Calculated properties

C20H12FeN8Pd in P-1 / r²SCAN+rVV10 / mean Fe Bader volume 7.5 Å^3 / mean Pd Bader volume 20.0 Å^3 / mean C Bader volume 10.8 Å^3 / mean N Bader volume 14.8 Å^3 / mean H Bader volume 6.6 Å^3
Sc4Ru2CuGa in R-3m / r²SCAN / mean Sc Bader volume 10.7 Å^3 / mean Ru Bader volume 26.2 Å^3 / mean Cu Bader volume 19.1 Å^3 / mean Ga Bader volume 21.4 Å^3
BaSr4Cu2N4 in P4/ncc / r²SCAN / mean Ba Bader volume 31.7 Å^3 / mean Sr Bader volume 20.7 Å^3 / mean Cu Bader volume 22.9 Å^3 / mean N Bader volume 20.2 Å^3
Mn$_2$NaCl$_5$ in Cmcm / r²SCAN+U+rVV10 / mean Na Bader volume 10.1 Å^3 / mean Mn Bader volume 13.3 Å^3 / mean Cl Bader volume 34.2 Å^3